We ran DFT-r2SCAN on tetragonal Y2Ni4AgGe3 in P-4m2, no. 115 and found that its absorption of a small sphere in water (400 to 700 nm) is 23 μm²/μm³ and its absorption of a small sphere in water (700 to 1350 nm) is 6.9 μm²/μm³. We ran DFT-r2SCAN on hexagonal Sc4GeC2Bi in P-6m2, no. 187 and found that its interband ε2 (0.5 eV) is 16, its interband ε2 (0.75 eV) is 13, its interband ε2 (1 eV) is 11, its interband ε2 (1.25 eV) is 17, its interband ε2 (1.5 eV) is 22 and its interband ε2 (2 eV) is 16.